monoclinic Ca3CoNb2O9 in No. 14
functional: r2SCAN+U
NN Nb–O separation: 1.91 Å
NN Co–O separation: 2.09 Å
NN Ca–O separation: 2.33 Å

tetragonal TaFeRhIr in No. 119
functional: DFT-r2SCAN
NN Fe–Rh separation: 2.70 Å
NN Ta–Ir separation: 2.70 Å
NN Ta–Rh separation: 2.70 Å

Mg2Cu5Ga4 in Fmmm
functional: DFT-r2SCAN
NN Cu–Ga separation: 2.45 Å
d_NN(Cu–Cu): 2.49 Å
NN Mg–Cu separation: 2.77 Å

BaMg2PtSi in I4mm
functional: DFT-r2SCAN
NN Pt–Si separation: 2.43 Å
NN Mg–Pt separation: 2.78 Å
NN Ba–Si separation: 3.44 Å